{"formula": "VFeO3", "sg": "P2_1/c, #14", "xc": "r²SCAN+U", "bulk modulus [GPa]": 220}
{"formula": "CuPdLaSi2", "sg": "I-4m2, #119", "xc": "r2SCAN", "bulk modulus [GPa]": 121}
{"formula": "C24H32CuN8O4S2", "sg": "P-1, #2", "xc": "r²SCAN+rVV10", "bulk modulus [GPa]": 16}
{"formula": "CoF2", "sg": "P42/mnm", "lab value": "bulk modulus = 102 GPa", "xc": "r²SCAN+U", "bulk modulus [GPa]": 116}
{"formula": "Fe2YLaSi2", "sg": "P4mm, #99", "xc": "r2SCAN", "bulk modulus [GPa]": 73}
{"formula": "In2GeO", "sg": "R-3m, #166", "xc": "MACE-MPA-0 (machine-learned potential)", "bulk modulus [GPa]": 55}
{"formula": "Ru3WSi2", "sg": "P4/mmm, #123", "xc": "r2SCAN", "bulk modulus [GPa]": 303}
{"formula": "Rb5Au3O2", "sg": "Pbam", "xc": "r²SCAN+rVV10", "bulk modulus [GPa]": 25}
{"formula": "W2SiP", "sg": "P4mm, #99", "xc": "r2SCAN", "bulk modulus [GPa]": 249}
{"formula": "Fe9Mo2Sc", "sg": "R-3m, #166", "xc": "r2SCAN", "bulk modulus [GPa]": 167}
{"formula": "ScNi2B", "sg": "P6222", "xc": "r2SCAN", "bulk modulus [GPa]": 169}
{"formula": "InZn2SrGe", "sg": "I4mm, #107", "xc": "r2SCAN", "bulk modulus [GPa]": 56}
{"formula": "InLiS2", "sg": "P3m1, #156", "xc": "PET-MAD-S 1.6 (machine-learned potential)", "bulk modulus [GPa]": 52}
{"formula": "Ti2NbAl9", "sg": "Fmmm", "xc": "HSEsol", "bulk modulus [GPa]": 127}
{"formula": "La6O5N", "sg": "C2/m, #12", "xc": "r2SCAN", "bulk modulus [GPa]": 133}
{"formula": "CaAu2Ga2", "sg": "P4/nmm", "xc": "r2SCAN", "bulk modulus [GPa]": 85}